{"formula": "SnSSe", "sg": "Cm", "xc": "PBE+D3(BJ)", "cell volume V (18 atoms) [Å³]": 432.3}
{"formula": "K2HgSi4O10", "sg": "P-1", "xc": "r²SCAN", "cell volume V (Z = 2) [Å³]": 509.3, "volume per atom [Å³]": 14.98}